First-principles data

Calculations on Rb2TeI6 (space group Fm-3m) with DFT-PBEsol yield a unit cell volume of 1529 Å³ and a number of atoms in the cell of 36.
Calculations on Rh (space group Fm-3m) with vdW-DF-cx yield a unit cell volume (4 atoms) of 54.36 Å³.
With r2SCAN+rVV10, we obtain for Rb2NaYI6 (space group Fm-3m) a unit-cell volume (Z = 4) of 1755 Å³.
With PBEsol+D3(BJ)-ATM, we obtain for tetragonal MgGa2Se4 (magnesium gallium selenide) (space group P-42m) a unit cell volume of 167.4 Å³, a number of atoms in the cell of 7 and a volume per atom of 23.91 Å³.
Calculations on orthorhombic AlBe2N4P (space group Pnma) with DFT (r2SCAN) yield a unit-cell volume of 275.2 Å³, a number of atoms in the cell of 32 and a volume per atom of 8.600 Å³.
Calculations on tetragonal CuIn4Ni2 (space group I4/mmm) with SevenNet-l3i5 (machine-learned potential) yield a volume of the unit cell (Z = 2) of 252.5 Å³.
Calculations on tetragonal Cr2O6Sr3 (space group I4/mmm) with r2SCAN+rVV10 yield a unit cell volume (22 atoms) of 296.3 Å³ and a volume per atom of 13.47 Å³.
With MACE-MPA-0 (machine-learned potential), we obtain for monoclinic Au3CuSn4 (space group C2/m) a volume of the unit cell of 364.1 Å³ and a number of atoms in the cell of 16.
With revTPSS, we obtain for B1 sodium hydride a unit-cell volume of 109.6 Å³ and a number of formula units Z of 4.
With SevenNet-0 (machine-learned potential), we obtain for monoclinic Ni2PdPt (space group C2/m) a volume of the conventional unit cell of 107.8 Å³, a number of atoms in the cell of 8 and a volume per atom of 13.48 Å³.
With DFT-PBEsol, we obtain for tetragonal CuAlTe2 (copper aluminum ditelluride) (space group I-42d) a cell volume V of 429.8 Å³ and a number of formula units Z of 4.
With DFT (r2SCAN), we obtain for Sc5Sb (space group P-62m) a cell volume V of 140.0 Å³ and a number of formula units Z of 1.